DFT results

Within r²SCAN, the (101) facet of Ba$_3$Sc$_2$Cr$_2$As$_2$O$_5$ (space group I4/mmm) (As termination above Cr and, on the other side, ScO termination above O) is found to have a mean E$_{surf}$ of 0.97 J/m^2 and a directionally averaged mean tensile surface stress f of 1.0 N/m.

Within r²SCAN+rVV10, the (101) surface of chalcopyrite ZnSnAs2 (space group I-42d) (ending in half a plane of Zn over As) is found to have a mean E$_{surf}$ of 0.93 J/m^2 and a directionally averaged mean tensile surface stress f of 1.2 N/m.

The (10-1) surface of CuCo3(PO4)4 (space group Pm) (ending in 2 O over O and Co) was studied in r²SCAN, where its mean E$_{surf}$ equals 0.44 J/m^2 and its directionally averaged mean tensile surface stress f equals 0.0 N/m.

Within r²SCAN, the (101) surface of TmPd2Si2 (space group I4/mmm) (ending in Pd over Si and, on the other side, ending in Tm over Pd) is found to have a mean E$_{surf}$ of 1.66 J/m^2 and a directionally averaged mean tensile surface stress f of 0.7 N/m.

The (20$\bar{1}$) facet of intermetallic Sr$_2$Ca$_3$Ag$_2$ (space group C2/m) (Sr termination above Sr and, on the other side, Ca termination above Ag, Ca and Ag) was studied in r²SCAN, where its mean E$_{surf}$ equals 0.49 J/m^2 and its directionally averaged mean tensile surface stress f equals 0.2 N/m.

Within r²SCAN+U, a (110)-oriented surface of Al4Mn3O12Y (space group #204) (2 O termination above O) is found to have a mean E$_{surf}$ of 1.66 J/m^2, an offset of occupied surface levels above the VB edge of 0.69 eV, an offset of the empty surface band minimum below the bulk CBM of 1.06 eV and a directionally averaged mean tensile surface stress f of 3.2 N/m.

Within r²SCAN, the (111) facet of Heusler Co$_2$TaGa (Ga termination above Co and, on the other side, Co termination above Ta) is found to have a mean E$_{surf}$ of 2.80 J/m^2 and a directionally averaged mean tensile surface stress f of 1.4 N/m.